Calculated properties

LaIn2Sb [#123]
functional: r²SCAN+rVV10
(ρλ)_max (worst transport axis): 12.5 ×10⁻¹⁶ Ω m²